Simulation summary

SnHfSiO6 (space group P2) | SevenNet-l3i5 (machine-learned potential) | volume of the unit cell (Z = 1) 184.4 Å³